First-principles data

Crystal & Symmetry & System & Functional & Full-matrix-element electron mobility [cm²/(V s)] \\
\hline
AuK₂P & Cmcm & - & full matrix elements in PBEsol, on HSE06's bands & 87 \\
BaO₃ & P4̄2₁m & carriers: electrons & full matrix elements in PBEsol, on HSE06's bands & 10 \\